Simulation summary

* Ga3 N7 Sc2 Y2 (space group Imm2, No. 44): PET-OMat-S (machine-learned potential) unit cell volume (28 atoms) 331.4 Å³
* Ge1 Hf1 O8 Si1 Sn1 (space group I-4, No. 82): PBEsol unit cell volume (Z = 2) 241.3 Å³
* B3 Rh7 (space group P6_3mc, No. 186): r2SCAN unit cell volume (20 atoms) 231.8 Å³, volume per atom 11.59 Å³
* Ti3MoC2N2 (space group Cmmm): r2SCAN+SOC unit cell volume (Z = 2) 157.5 Å³
* LaYP2 (space group P4/mmm): r2SCAN unit cell volume (4 atoms) 102.2 Å³
* Fe1 Mg2 O6 Ru1 (space group R3, No. 146): r2SCAN unit cell volume (hexagonal axes, 30 atoms) 310.5 Å³, volume per atom 10.35 Å³
* SnGeBiSb3Te8 (space group Pm): MACE-MPA-0 (machine-learned potential) unit cell volume (14 atoms) 443.8 Å³
* Al1 Co2 Fe2 (space group R-3m, No. 166): r2SCAN+rVV10 unit cell volume (hexagonal axes, 15 atoms) 172.8 Å³
* Ba1 Ca1 O6 Ti2 (space group Pm, No. 6): MACE-MPA-0 (machine-learned potential) unit cell volume 126.9 Å³, number of formula units Z 1
* Au1 Ru1 Sn4 (space group P4/mmm, No. 123): LDA unit cell volume (Z = 1) 134.1 Å³
* barium boride (BaB6) (space group Pm-3m, No. 221): PBEsol unit cell volume (7 atoms) 76.27 Å³, volume per atom 10.90 Å³
* C8H10F2N6O3 (space group P-1, No. 2): r2SCAN+rVV10 unit cell volume (58 atoms) 505.8 Å³, volume per atom 8.720 Å³
* Rh1 Si1 Zr1 (space group P-62m, No. 189): r2SCAN unit cell volume (Z = 3) 143.5 Å³
* As1 Cu1 Se1 Te1 (space group Pnma, No. 62): r2SCAN+rVV10 unit cell volume (16 atoms) 388.8 Å³
* Al4 As5 Ga1 (space group Imm2, No. 44): GFN1-xTB (tight binding) unit cell volume (20 atoms) 442.8 Å³
* Ba2 Se3 Zn1 (space group Pnma, No. 62): r2SCAN+rVV10 unit cell volume (Z = 4) 707.3 Å³, volume per atom 29.47 Å³